Calculated properties

r²SCAN+SOC gives RuCuZn2 (space group Fm-3m) a cell volume of 205.9 Å³ and a number of formula units Z of 4. PET-OMat-S (machine-learned potential) gives AsNbO<sub>4</sub> (space group Cmmm) a cell volume (Z = 2) of 150.0 Å³ and a volume per atom of 12.50 Å³. PET-MAD-S 1.6 (machine-learned potential) gives In<sub>4</sub>N<sub>5</sub>Y (space group R-3m) a cell volume (hexagonal axes, Z = 3) of 388.0 Å³. CHGNet 0.3.0 (machine-learned potential) predicts that PdV<sub>5</sub> (space group P4/mmm) has a cell volume (6 atoms) of 83.01 Å³. PET-MAD-S 1.6 (machine-learned potential) gives MoN<sub>3</sub>WZr (space group Cmc2<sub>1</sub>) a cell volume of 259.7 Å³ and a number of atoms in the cell of 24. r²SCAN+rVV10 gives AsTa (space group I4<sub>1</sub>md) a cell volume (Z = 4) of 137.6 Å³. r²SCAN+rVV10 predicts that AgAlP<sub>2</sub>Se<sub>6</sub> (space group C2) has a cell volume (20 atoms) of 471.8 Å³. PBEsol predicts that HfMoP (space group P-62m) has a cell volume (Z = 3) of 137.7 Å³. r2SCAN predicts that AsCdPbSb (space group I2<sub>1</sub>2<sub>1</sub>2<sub>1</sub>) has a cell volume (Z = 4) of 531.3 Å³ and a volume per atom of 33.21 Å³. r2SCAN predicts that CaHf<sub>2</sub>LuN<sub>4</sub> (space group P2/m) has a cell volume (Z = 1) of 100.4 Å³. HSE06 predicts that NaP2N3F2 (space group P3) has a cell volume (8 atoms) of 105.0 Å³ and a volume per atom of 13.12 Å³. PBEsol predicts that AgAl<sub>3</sub> (space group R-3m) has a cell volume (hexagonal axes, 12 atoms) of 195.1 Å³. r2SCAN predicts that AgBi<sub>3</sub>O<sub>6</sub> (space group P2/m) has a cell volume of 153.1 Å³ and a number of atoms in the cell of 10. PBE gives L21 Cu<sub>2</sub>InLu a cell volume (16 atoms) of 283.9 Å³. r2SCAN predicts that IrCu7 (space group P-6m2) has a cell volume (8 atoms) of 105.4 Å³ and a volume per atom of 13.18 Å³. SevenNet-l3i5+D3(BJ) (machine-learned potential) gives C12H10Cl2HgN2O4 (space group P-1) a cell volume of 321.8 Å³ and a number of formula units Z of 1.